r2SCAN meta-GGA run on CaLu3CuAu3Si4 (P63/mmc), neutral Cu vacancy, Cu-rich finished: defect formation enthalpy ΔHf = 1.69 eV
r2SCAN meta-GGA run on InGa5AlSb7 (Cm), neutral Sb vacancy (site 4 of 7), 28-atom cell, from the pure elements finished: defect formation enthalpy ΔHf = 2.59 eV
r2SCAN+rVV10 run on tetragonal In2TeS4 (#87), neutral S monovacancy, S-rich finished: defect formation enthalpy ΔHf = 1.67 eV
HSE06 hybrid DFT run on trigonal Sn3Mg6Sr2 (#157), neutral antisite Sn on the Mg sublattice (10-fold site), 33-atom cell, from the pure elements (remark: doubtful: it includes the strain energy of another functional's geometry) finished: defect formation enthalpy ΔHf = -0.37 eV
HSE06 hybrid DFT run on tetragonal AgLaOSe (#129), neutral La monovacancy, 32-atom cell, from the pure elements (remark: doubtful: it includes the strain energy of another functional's geometry) finished: defect formation enthalpy ΔHf = 11.26 eV
MS1 run on monoclinic Ge8S3Se4Te (#6), neutral S monovacancy (site 2 of 3), 32-atom cell, from the pure elements (remark: doubtful: it includes the strain energy of another functional's geometry) finished: defect formation enthalpy ΔHf = 2.01 eV
DFT (PBEsol) run on cubic Co4YNaO8 (#216), neutral Co monovacancy, 28-atom cell, from the pure elements (remark: doubtful: a reported test of magnetic order or of stability may not show what is said of it) finished: defect formation enthalpy ΔHf = 2.33 eV
optB88-vdW run on orthorhombic BiNa2Cs (#59), neutral Cs monovacancy, 32-atom cell, from the pure elements (remark: doubtful: it includes the strain energy of another functional's geometry) finished: defect formation enthalpy ΔHf = 1.84 eV